| Compound | Space group | Theory | Result |
|---|---|---|---|
| gold (Au) | I4/mmm | r2SCAN | cell volume (2 atoms) 36.02 Å³ |
| Sm-type elemental lithium | - | PET-MAD-S 1.6 (machine-learned potential) | cell volume (hexagonal axes, 9 atoms) 189.7 Å³ |
| Y3RuSn3Ge2 | P-62m | optB88-vdW | cell volume 210.8 Å³; number of formula units Z 1 |
| Cu2InSe2S | P-3m1 | HSE06 | cell volume (Z = 2) 271.3 Å³ |
| CrMo7N8 | P3m1 | WC | cell volume (16 atoms) 156.1 Å³ |
| Ga3N2P | Cmc21 | PET-OMAD-S (machine-learned potential) | cell volume (Z = 4) 330.7 Å³ |
| Ba4AsS2Br | P2/m | r²SCAN+rVV10 | cell volume (Z = 1) 279.3 Å³ |
| CdZn3Se3Te | Cm | r²SCANh | cell volume 409.3 Å³; number of formula units Z 2; volume per atom 25.58 Å³ |
| Mg4Pt2GaPb | P-6m2 | LDA | cell volume (8 atoms) 148.5 Å³ |
| Sc3TiN4 | Cmmm | PBEsol | cell volume 169.0 Å³; number of atoms in the cell 16 |
| Y2TaN3 | C2/m | r2SCAN | cell volume 308.2 Å³; number of atoms in the cell 24 |
| Ba4Cu3O6(CO3) | Imm2 | r²SCAN+U | cell volume (34 atoms) 498.4 Å³ |
| Ga2AlAs2Sb | Imm2 | PBEsol | cell volume (12 atoms) 295.6 Å³; volume per atom 24.64 Å³ |
| SnGe2SiO8 | P3 | rigid-ion Morse (force field) | cell volume 246.5 Å³; number of formula units Z 1; volume per atom 20.54 Å³ |
| LaPt3B | P4mm | r2SCAN | cell volume (Z = 1) 83.88 Å³ |
| MgPb2SnS4 | C2/m | PET-OMat-S (machine-learned potential) | cell volume 388.8 Å³; number of formula units Z 2 |
| InAl2GaAs3Sb | P1 | r2SCAN | cell volume 411.6 Å³; number of formula units Z 2 |
| Ti2Rh | I4/mmm | MS-PBEl | cell volume 91.87 Å³; number of atoms in the cell 6 |
| NaLuSi2O6 | C2/c | r2SCAN | cell volume 487.6 Å³; number of atoms in the cell 40 |
| cadmium dichloride (CdCl2) | R-3m | r²SCAN+D3(BJ) | cell volume (hexagonal axes) 222.1 Å³; number of formula units Z 3; volume per atom 24.68 Å³ |
| AlBN2 | Pm | r²SCAN+rVV10 | cell volume 37.62 Å³; number of formula units Z 1 |
| YInGe2O7 | C2 | PET-OMAD-S (machine-learned potential) | cell volume (22 atoms) 294.7 Å³; volume per atom 13.40 Å³ |
| YPt4B | P6/mmm | PBEsol | cell volume 190.2 Å³; number of atoms in the cell 12 |
| Ti3WCu2 | P4/mmm | HSE06 | cell volume 90.35 Å³; number of formula units Z 1 |